Calculated properties

formula, symmetry, case, method, remark, result
LuOs2Si2, I4/mmm, -, r²SCAN, -, bulk modulus B0 187 GPa
Au5Cu(110) slab, P4/mmm, film thickness 6.1 Å, HISS, doubtful: it includes the strain energy of another functional's geometry, surface energy 1.08 J m⁻²
C2F2O4Xe, C2/m, under 1.5 GPa pressure, HSE06+D3(BJ), -, volume 15.9 Å3/atom
AgSn2Te3, Immm, "ε = +3% along [010], all other strain components zero", r²SCAN, -, frequency of the lowest Γ-point optical mode (negative values denote imaginary frequencies) -39.82 cm^-1
Cl4HIr, C2/c, -, r2SCAN+rVV10, -, hole DOS mass mdh 7.3 m_e; 300 K effective density of valence-band states NV 5e+20 cm⁻³; energy separation ΔE to the next valence band 0.04 eV
F6RuSr, R-3m, -, r²SCAN, -, volume 13.2 Å3/atom
Mg8NiGa2, C2/m, -, r²SCAN, -, intensity reflection coefficient at 450 nm 75 %; intensity reflection coefficient at 550 nm 73 %; intensity reflection coefficient at 633 nm 72 %; intensity reflection coefficient at 650 nm 71 %
CdHg2ZnTe4, P-4m2, -, r2SCAN+rVV10+SOC, -, computed Eg (direct) 0.162 eV
Mn11Ta4O21, P-3c1, -, r2SCAN+U, -, me* (DOS) 1.0 m_e; CB effective density of states at 300 K 2.6e+19 cm⁻³; separation between the lowest conduction band and the next one of the same spin 0.03 eV; hole eff. mass 5.0 m_e; hole DOS mass mdh 5.1 m_e; 300 K effective density of valence-band states NV 2.9e+20 cm⁻³
O7Ta2Zn2, C2/m, holes, HSE06 + spin-orbit coupling, -, "Seebeck coefficient (1e+18 cm⁻³ doping, 300 K) 714 μV/K; Seebeck coefficient (1e+19 cm⁻³ doping, 300 K) 515 μV/K; Seebeck coefficient (1e+20 cm⁻³ doping, 300 K) 318 μV/K; Seebeck coefficient (1e+21 cm⁻³ doping, 300 K) 134 μV/K"
O6Rb3Ru2, R3, -, r²SCAN, -, VB1–VB2 splitting in the spin channel of the VBM 0.00 eV
Mn7O24P6, P-1, -, r2SCAN+U shifted to the HSE06 gap, -, computed absorption threshold measured from the band-gap energy 0.24 eV; lowest photon energy with direct absorption coefficient α_dir ≥ 10 μm⁻¹ 2.92 eV; α at 589 nm (direct transitions only) 2.5 per μm; theoretical maximum power conversion efficiency of a 0.5 μm thick solar cell from direct absorption 18.6 %
Al4Fe3Mn2(10-12) slab, P-3m1, -, r²SCAN, -, surface energy 1.85 J m⁻²
AgAlSrZn2, Imm2, -, r²SCAN, -, C44 32.5 GPa; C55 29.3 GPa; C66 16.8 GPa
C12H10Cl2N2S2, Cc, -, r2SCAN+rVV10, -, shear elastic modulus 6.0 GPa; tensile modulus 15.7 GPa; Poisson's ratio (μ) 0.31; crystallographic density Dx 1.66 g/cm3; bulk modulus 12.5 GPa; universal anisotropic index 2.0
Co4N5V, I-4, neutral nitrogen vacancy defect, r²SCAN, -, change in net spin moment caused by a single vacancy 0.00 μB